First-principles data

crystal & symmetry & case & theory & remark & result \\
\hline
cubic C(110)/tetragonal GeO2(110) & - & - & r2SCAN+rVV10 with HSE06 band edges & - & band offset VBM(film) − VBM(substrate) 1.27 eV; band offset CBM(film) − CBM(substrate) 2.83 eV \\
Ba2ErRuO6 & Fm-3m & - & r²SCAN & - & bulk modulus divided by modulus of rigidity 1.72; longitudinal sound velocity 6.09 km/s; transverse speed of sound 3.48 km/s; average elastic wave velocity v_m 3.87 km/s; θ_D 474 K; amorphous limit of the lattice thermal conductivity 1.2 W/(m K) \\
film of CoSi on Si(111), with Pt segregated at the interface & - & - & r2SCAN with HSE06 band edges & this method failed its lab check & φ_Bn 0.65 eV; φ_Bp 0.47 eV \\
tetragonal LaCo4B4 (lanthanum cobalt boride) & P42/n, No. 86 & - & r²SCAN & - & electric field gradient (EFG) V_zz at lanthanum nuclei 23.4 ×10²¹ V/m²; asymmetry parameter of the electric field gradient at La 0.00; size of the La NMR quadrupolar coupling C_Q 117 MHz; frequency of the uppermost La NQR line 25.0 MHz; electric field gradient (EFG) V_zz at cobalt nuclei -2.63 ×10²¹ V/m²; asymmetry parameter of the electric field gradient at Co 0.69 \\
trigonal In2Al4P5Sb & P3m1, No. 156 & - & PBEsol & - & elastic modulus C33 141.2 GPa; elastic modulus C44 30.78 GPa; isotropic Poisson ratio (VRH) 0.286; hardness (Vickers, empirical estimate) 5.432 GPa; longitudinal sound speed in the polycrystalline material 5.745 km/s; v_t (polycrystal) 3.147 km/s \\
tetragonal CaPd4P3 (calcium palladium phosphide) & P4/mmm, No. 123 & - & r²SCAN & - & mean net atomic charge of Ca from Bader analysis 1.42 e; mean net atomic charge of Pd from Bader analysis -0.12 e; mean net atomic charge of P from Bader analysis -0.32 e \\
BiGaTe & Cm & Bi vacancy, site 2a at 0 0 0 & r2SCAN+rVV10 with HSE06 band edges & - & PL band width W(300 K) for hole capture by the -1 state 0.19 eV \\
CdH2F4 & Fddd & - & HSE06 & - & K_0 82 GPa \\
orthorhombic Ag5AsSe4Cl2 & Amm2, No. 38 & - & r2SCAN+rVV10 & - & formation energy per atom -0.30 eV/atom \\
monoclinic C3H6N4O3 & C2/c, No. 15 & - & HSE06 & - & theoretical minimum direct energy gap 5.88 eV; theoretical band gap including spin-orbit coupling 5.88 eV \\
monoclinic Dy6Pt2O (dysprosium platinum oxide) & P21/c, No. 14 & - & r²SCAN & - & K_0 73 GPa \\
L12 LaSn3 & Pm-3m & - & r²SCAN & - & high-energy cut-off of the phonon spectrum 18 meV \\
SrAg2GeSeS3 & P1 & - & HSE06 & - & theoretical minimum direct energy gap 1.46 eV; theoretical band gap including spin-orbit coupling 1.25 eV \\
orthorhombic potassium tantalate & Cmmm, No. 65 & - & PBEsol & - & lowest Γ-point phonon frequency excluding acoustic modes (imaginary reported as negative) 47.72 cm-1 \\
tetragonal Sc2Bi intermetallic & P4/nmm, No. 129 & - & r2SCAN+rVV10 & - & elastic shear modulus 41 GPa; Young's modulus E 104 GPa \\
tetragonal Ir3Li intermetallic & P4/mmm, No. 123 & cell parameters taken from Ir3Zn & v2-sregTM & - & theoretical E_g 0.00 eV \\